Simulation summary

Calculations on Sc3CoPd2Al3 in P-62m with r2SCAN yield a density of 5.34 g/cm³, a cohesive energy of 4.71 eV/atom and a states at Fermi level of 0.69 per eV per atom.
Calculations on the (100) surface of Ga3PAsSb in Imm2 (10.1 Å film) with r2SCAN (remark: doubtful: it includes the strain energy of another functional's geometry) yield a surface energy of 0.67 J/m².
Calculations on trigonal TaNbC in No. 156 (ordered, space group P3m1, 33% unlike pairs) with MS2 yield a density of states within about 0.4 eV of the Fermi level of 0.333 states/eV per atom.
Calculations on trigonal PbTiTeO6 in No. 149 with r2SCAN yield a volume of 14.1 Å³ per atom.
Calculations on tetragonal Sc2NiB6 in No. 127 (spin-unpolarized) with PBE yield a density of 4.14 g/cm³, a cohesive energy of 6.22 eV/atom and a states at Fermi level of 0.31 per eV per atom.
With r2SCAN, we obtain for rock-salt ScN in Fm-3m a density of 4.30 g/cm³, an energy above competing phases of -280 meV/atom and a cohesive energy of 6.59 eV/atom. As measured, it has a density of 4.21 g/cm³ (cubic, theoretical (fully dense) density) and a cohesive energy of 6.7 eV per atom (rock-salt).
Calculations on SnPb3 in P3m1 with LDA yield a volume of 37.7 Å³ per atom.
With SevenNet-l3i5 (machine-learned potential), we obtain for trigonal ordered Mg0.5Zn0.5Se in No. 156 a bulk modulus of 48 GPa.
Calculations on WMoSi4 in C2/m (-1.5% biaxial strain in the (001) plane) with PET-MAD-S 1.6 (machine-learned potential) yield a volume of 13.0 Å³ per atom.
With PBEsol, we obtain for monoclinic SrBeF4 in No. 14 (temperature: 300) a lattice thermal conductivity in its best direction at 300 K by the Boltzmann equation in PBEsol of 1.60 W/(m K), a mean lattice thermal conductivity with one isotope of each element at 300 K by the Boltzmann equation in PBEsol of 1.45 W/(m K), a share of the heat-carrying phonons' scattering that is by four-phonon collisions at 300 K by the Boltzmann equation in PBEsol of 16 % and a free path beyond which half of the heat is carried at 300 K by the Boltzmann equation in PBEsol of 9.3 nm.
With MACE-MPA-0 (machine-learned potential), we obtain for rhombohedral ordered K2Se0.5Te0.5 in No. 166 a shear modulus (Hill average) of 6.58 GPa, a Young's modulus (Hill average) of 16.60 GPa, an elastic constant C11 of 17.63 GPa, an elastic constant C12 of 6.73 GPa, an elastic constant C13 of 8.34 GPa and an elastic constant C33 of 24.18 GPa.
With r2SCAN, we obtain for tetragonal ZrNi2Ga5 in No. 139 a formation energy of -0.47 eV per atom.